Simulation summary

KTe in P6_3/mmc by DFT-LDA → unit-cell volume 300.5 Å³, number of atoms in the cell 8
TiRhPtAl7 in I4mm by r2SCAN meta-GGA → conventional cell volume (Z = 2) 326.6 Å³
TiNbS4 in I4_1/a by PET-OMat-S (machine-learned potential) → cell volume 457.9 Å³, number of formula units Z 4
Mg3Zn3SiO8 in C2/m by r2SCAN meta-GGA → cell volume 293.5 Å³, number of formula units Z 2
Cs2RbAs in P6_3/mmc by r²SCAN+rVV10 → cell volume (8 atoms) 358.2 Å³, volume per atom 44.78 Å³
TiVC2 in P4/mmm by DFT-LDA → conventional cell volume 36.25 Å³, number of atoms in the cell 4
rock-salt SnTe in Fm-3m by MS2 → volume of the conventional unit cell 247.4 Å³, number of atoms in the cell 8
Ti2Fe3Pt3 in Pmmm by r2SCAN meta-GGA → unit cell volume 111.7 Å³, number of formula units Z 1
cubic perovskite LaAlO3 by GGA-PBE → unit cell volume 55.34 Å³, number of formula units Z 1
Cu2CrAlO4 in C2/m by GGA-PBEsol → volume of the unit cell 162.8 Å³, number of atoms in the cell 16
Li2Ga2Se3Te in C2 by HSE06 hybrid DFT → unit cell volume (16 atoms) 398.8 Å³
Pd3Ru2PtSi3 in Amm2 by PET-OMat-S (machine-learned potential) → unit cell volume 259.4 Å³, number of atoms in the cell 18, volume per atom 14.41 Å³
RaN2 in C2/c by GGA-PBEsol → volume of the unit cell 232.5 Å³, number of atoms in the cell 12
cubic RbGeBr3 in Pm-3m by HSE06+D3 → unit cell volume (Z = 1) 160.9 Å³, volume per atom 32.17 Å³
sulvanite-type Cu3NbTe4 by HSEsol → cell volume 206.2 Å³, number of formula units Z 1
WNiRu in Cmmm by SG4 → unit-cell volume 158.1 Å³, number of formula units Z 4, volume per atom 13.18 Å³
V3Cu4 in P6/mmm by HISS → conventional cell volume (Z = 1) 88.36 Å³
Na3Mo2Br9 in P-62m by r²SCAN+rVV10 → unit cell volume (Z = 1) 388.8 Å³, volume per atom 27.77 Å³
Sr2Zr2P3Cl3 in Amm2 by GGA-PBE → volume of the unit cell (Z = 2) 501.8 Å³
Nb3Ru8Al in R3m by GGA-PBEsol → unit cell volume (hexagonal axes) 541.8 Å³, number of formula units Z 3, volume per atom 15.05 Å³
antiperovskite Fe4N by optB86b-vdW → volume of the unit cell (5 atoms) 53.15 Å³, volume per atom 10.63 Å³
Cs2ThI6 in Fm-3m by GGA-PBEsol → volume of the conventional unit cell (Z = 4) 1679 Å³, volume per atom 46.64 Å³
Y2In3Ga3N8 in P3m1 by GGA-PBEsol → conventional cell volume 231.9 Å³, number of atoms in the cell 16
NiGe in P2_13 by rMS-RPBEl → unit cell volume 101.9 Å³, number of formula units Z 4, volume per atom 12.74 Å³